Simulation summary

Ni4GaB [Immm, orthorhombic]
functional: DFT-r2SCAN
resistivity times mean free path along worst axis: 18.1 ×10⁻¹⁶ Ω m²

CaCo2Si2 [I4/mmm]
functional: DFT-r2SCAN
resistivity times mean free path along worst axis: 18.8 ×10⁻¹⁶ Ω m²